{"compound": "Ca3Rh", "space_group": "Pnma", "method": "DFT-r2SCAN", "partial DOS of Ca 3d states at E_F per eV and Ca atom": 0.36, "partial DOS of Rh 4d states at E_F per eV and Rh atom": 0.26}
{"compound": "Ba4Mn3ScO12", "space_group": "R-3m", "method": "r²SCAN+U", "partial DOS of Ba 5d states at E_F per eV and Ba atom": 0.040, "partial DOS of Mn 3d states at E_F per eV and Mn atom": 0.32, "partial DOS of Sc 3d states at E_F per eV and Sc atom": 0.033, "partial DOS of O 2p states at E_F per eV and O atom": 0.65}
{"compound": "SnAsSe3", "space_group": "P6_3mc", "method": "r²SCAN+rVV10", "partial DOS of Sn 5s states at E_F per eV and Sn atom": 0.56, "partial DOS of Sn 5p states at E_F per eV and Sn atom": 0.11, "partial DOS of As 4s states at E_F per eV and As atom": 0.073, "partial DOS of As 4p states at E_F per eV and As atom": 0.20, "partial DOS of Se 4p states at E_F per eV and Se atom": 0.50}
{"compound": "Ag2In4Sn", "space_group": "Cm", "method": "DFT-r2SCAN", "partial DOS of Ag 4d states at E_F per eV and Ag atom": 0.049, "partial DOS of In 5s states at E_F per eV and In atom": 0.11, "partial DOS of In 5p states at E_F per eV and In atom": 0.40, "partial DOS of Sn 5s states at E_F per eV and Sn atom": 0.080, "partial DOS of Sn 5p states at E_F per eV and Sn atom": 0.41}
{"compound": "NiBi3", "space_group": "P2_1/m", "method": "r²SCAN+rVV10", "partial DOS of Ni 3d states at E_F per eV and Ni atom": 0.37, "partial DOS of Bi 6s states at E_F per eV and Bi atom": 0.027, "partial DOS of Bi 6p states at E_F per eV and Bi atom": 0.41}
{"compound": "YScPtAu", "space_group": "P4mm", "method": "DFT-r2SCAN", "partial DOS of Y 4d states at E_F per eV and Y atom": 0.76, "partial DOS of Sc 3d states at E_F per eV and Sc atom": 0.72, "partial DOS of Pt 5d states at E_F per eV and Pt atom": 0.25, "partial DOS of Au 5d states at E_F per eV and Au atom": 0.099}
{"compound": "Pu7O12", "space_group": "R-3", "method": "r²SCAN+U", "partial DOS of Pu 6d states at E_F per eV and Pu atom": 0.030, "partial DOS of Pu 5f states at E_F per eV and Pu atom": 2.10, "partial DOS of O 2p states at E_F per eV and O atom": 0.055}
{"compound": "Ta2FePt6", "space_group": "C2/m", "method": "DFT-r2SCAN", "partial DOS of Ta 5d states at E_F per eV and Ta atom": 0.48, "partial DOS of Fe 3d states at E_F per eV and Fe atom": 0.62, "partial DOS of Pt 5d states at E_F per eV and Pt atom": 0.25}
{"compound": "Zr8CuAl2", "space_group": "P4/mmm", "method": "DFT-r2SCAN", "partial DOS of Zr 4d states at E_F per eV and Zr atom": 0.76, "partial DOS of Cu 3d states at E_F per eV and Cu atom": 0.096, "partial DOS of Al 3p states at E_F per eV and Al atom": 0.12}
{"compound": "LaPd2Sn2", "space_group": "P2_1/m", "method": "DFT-r2SCAN", "partial DOS of La 5d states at E_F per eV and La atom": 0.83, "partial DOS of La 4f states at E_F per eV and La atom": 0.10, "partial DOS of Pd 4d states at E_F per eV and Pd atom": 0.26, "partial DOS of Sn 5s states at E_F per eV and Sn atom": 0.055, "partial DOS of Sn 5p states at E_F per eV and Sn atom": 0.46}
{"compound": "V2As", "space_group": "Cmce", "method": "DFT-r2SCAN", "partial DOS of V 3d states at E_F per eV and V atom": 0.63, "partial DOS of As 4s states at E_F per eV and As atom": 0.007, "partial DOS of As 4p states at E_F per eV and As atom": 0.037}
{"compound": "CaYNi", "space_group": "C2/m", "method": "DFT-r2SCAN", "partial DOS of Ca 3d states at E_F per eV and Ca atom": 0.43, "partial DOS of Y 4d states at E_F per eV and Y atom": 1.03, "partial DOS of Ni 3d states at E_F per eV and Ni atom": 0.35}